Calculated properties

Pd4Se5S3 (R3)
functional: GGA-PBE
unit cell volume (hexagonal axes): 701.3 Å³
number of formula units Z: 3